First-principles data

- orthorhombic AgMo (No. 65): PW91 (remark: doubtful: it relaxed to a cell whose proportions differ from the given one's by over 8%) unit cell volume 65.84 Å³, number of atoms in the cell 4
- GeSiO4 (F-43m): PET-MAD-S 1.6 (machine-learned potential) volume of the unit cell 448.5 Å³, number of formula units Z 4
- wurtzite mercury sulfide: PW91 unit cell volume (4 atoms) 108.2 Å³, volume per atom 27.04 Å³
- monoclinic TiLaO3Se (No. 12): GGA-PBE unit cell volume (24 atoms) 415.9 Å³, volume per atom 17.33 Å³
- trigonal AlGa2P3 (No. 156): GGA-PBEsol unit-cell volume 121.4 Å³, number of formula units Z 1
- HfSnSi2O8 (Pm): GGA-PBEsol volume of the unit cell 120.2 Å³, number of formula units Z 1, volume per atom 10.02 Å³
- tetragonal VTiN (No. 129): MACE-MPA-0 (machine-learned potential) unit cell volume 66.04 Å³, number of atoms in the cell 6
- B2 cesium bromide: LDA volume of the conventional unit cell (Z = 1) 70.94 Å³